{"compound": "rhombohedral Na4Cd3PaO8", "space_group": "R-3m, #166", "method": "HSE", "theoretical band gap in one spin channel [eV]": 4.11}
{"compound": "Ag2BiCuF8", "space_group": "P-1", "method": "HSE", "theoretical band gap in one spin channel [eV]": 4.29}
{"compound": "rhombohedral Gd3BiRh4O14", "space_group": "R-3m, #166", "method": "HSE", "theoretical band gap in one spin channel [eV]": 0.61}
{"compound": "monoclinic RaCrN3", "space_group": "P21/m, #11", "method": "HSE", "theoretical band gap in one spin channel [eV]": 1.92}
{"compound": "cubic AgZnMn4Se8", "space_group": "F-43m, #216", "method": "HSE", "theoretical band gap in one spin channel [eV]": 1.77}
{"compound": "orthorhombic Eu3TiO6", "space_group": "Cmc21, #36", "method": "HSE", "theoretical band gap in one spin channel [eV]": 5.53}
{"compound": "Ca2MnRuO6", "space_group": "P21/c", "method": "HSE", "theoretical band gap in one spin channel [eV]": 3.30}
{"compound": "Ag5Co3F12", "space_group": "P-62m", "method": "HSE", "theoretical band gap in one spin channel [eV]": 3.30}